DFT results

At the PBEsol+SOC level, InCr4NiSe8 (space group F-43m) (remark: doubtful; other calculations of this phase find no net moment) shows a total magnetic moment of 10.87 μB per formula unit.

According to GGA-PBE, Mg₂OsH₆ (space group Fm-3m) has a net moment per formula unit of 0.00 μB.

At the r²SCANh level, Sr2HfTiO6 (space group Fm-3m) shows a total magnetic moment of 0.00 μB/formula unit.

At the r²SCAN level, Ga2HfO5 (space group Cmcm) shows a net magnetic moment of 0.00 μB per formula unit.

At the r²SCAN level, NiAs-type MgPo (space group P63/mmc) shows a total magnetic moment of 0.00 μB per formula unit.

At the r²SCAN level, LuMn₅Bi₆ (space group R3m) shows a magnetic moment per formula unit of 19.96 μB.

At the r²SCAN+rVV10 level, GeAs₂S₅ (space group P-1) shows a net moment of 0.00 μB/formula unit.

At the r²SCAN+rVV10 level, RbTa₂AsS₂ (space group P6₃/mmc) shows a magnetic moment of 0.00 μB per formula unit.